First-principles data

Cr₂Sn (I4/mmm) | PET-OMat-S (machine-learned potential) | formation energy 0.31 eV per atom
Tl3PuCl6 (P21/c) | r2SCAN+rVV10 | density-of-states mass of conduction electrons 17 m_e | effective density of states in the conduction band at room temperature 1.7e+21 per cm³ | energy separation to the next conduction band of the same spin 0.00 eV | energy separation to the opposite-spin conduction band minimum 1.35 eV | valence-band density-of-states effective mass 19 m_e | N_V (300 K) 2.2e+21 per cm³
YFe2Co9 (P4/mbm) | DFT-r2SCAN | J_s 1.64 T | degree of spin polarisation at the Fermi energy -69 %
Y₂Re₃In (R-3m) | revTPSS | mass density 12.27 g/cm3 | N(E_F) 0.64 per eV per atom
K₄CuP₂S₈ (P-1) | DFT-PBEsol | volume 25.4 Å³/atom
Sc₂Zr₃C₄ (C2/m) | DFT-r2SCAN | number of 3d electrons per scandium atom in filled states 1.7 | number of 4d electrons per zirconium atom in filled states 2.8 | number of 2p electrons per carbon atom in filled states 3.4 | centre of gravity of the occupied C 2p states with respect to the Fermi energy -2.29 eV
BeCdSiO₄ (I-4) | DFT-HSE06 | bulk modulus B 122 GPa
cubic Si(100) on cubic SrTiO₃(100) | r2SCAN+rVV10 | W_sep 2.19 J/m2 | closest atomic contact across the interface 1.77 angstrom | interfacial dipole 1.00 eV
Mg2Cu3Si (P63/mmc) | DFT-r2SCAN | EFG tensor eigenvalue V_zz for Mg -0.73 ×10²¹ V/m² | asymmetry parameter η of the Mg EFG tensor 0.00 | absolute value of the nuclear quadrupole coupling constant of magnesium 3.53 MHz | max. NQR freq. (Mg) 1.06 MHz | EFG tensor eigenvalue V_zz for Cu -3.52 ×10²¹ V/m² | asymmetry parameter η of the Cu EFG tensor 0.19
VSe₂/MoSSe monolayer (Se side down) contact | r2SCAN+rVV10 | W_ad (unrelaxed) 0.320 J/m2 | interfacial spacing 3.397 angstrom | contact work function 5.225 eV | VL shift on addition of the two-dimensional layer 0.586 eV
Ba₃Cu₃Sc₄O₁₂ (I4/mcm) | r2SCAN shifted to the HSE06 gap | n(0) 2.03 | optical permittivity ε_opt 4.13 | n at 589 nm 2.09 | long-wavelength Δn 0.007 | Δn at 589 nm 0.004 | Abbe's number 24
BaNi₂Sn₂O₇ (I4/mmm) | DFT-PBEsol (remark: not the ground state) | wavenumber of the lowest-lying optical phonon at the Brillouin zone centre (negative if imaginary) 98.08 cm^-1
sodium metaaluminate (Pbca) | DFT-HSE06 | theoretical E_gap 5.71 eV
Sn₉Ge₃Si₈ (C2) | DFT-r2SCAN | mass density 4.682 g/cm3 | average nearest-neighbour interatomic distance 2.548 angstrom | a 5.975 angstrom | b-axis length 30.02 angstrom | lattice constant c 5.975 angstrom | β (conventional cell) 90.21 deg
Ga2GeTe (I-42d) | DFT-PBEsol | wavenumber of the lowest-lying optical phonon at the Brillouin zone centre (negative if imaginary) 53.68 cm^-1
Cd₂TeSe (R3m) | r2SCAN+rVV10 | bulk modulus B 47 GPa